| compound | functional | hole barrier from the film into the substrate [eV] | electron barrier from the substrate into the film [eV] |
|---|---|---|---|
| rhombohedral LaCuO₂(011̄2)/tetragonal InGaSb₂(001) [zincblende (100)] stack | r2SCAN+rVV10 with HSE06 band edges | -2.53 | 1.17 |